DFT results

Crystal & Symmetry & Functional & μ$_p$ (full-matrix-element calculation) [cm²/(V s)] \\
\hline
Cd$_4$BeTe$_5$ & I-4 & full matrix elements in PBEsol, on HSE06's bands & 110 \\